DFT results

| Formula | Symmetry | Functional | Result |
|---|---|---|---|
| B2 RuGa | Pm-3m | PET-MAD-S 1.6 (machine-learned potential) | conventional cell volume (2 atoms) 26.95 Å³ |
| InAl3Sb4 | I-42m | mBEEF | conventional cell volume 490.3 Å³; number of formula units Z 2 |